Computed values

- orthorhombic Cu2HgSiSe2Te2 in Ama2: PBEsol+D3 (remark: doubtful: it includes the strain energy of another functional's geometry) energy relative to the ordered Fmm2 structure 32.62 meV/atom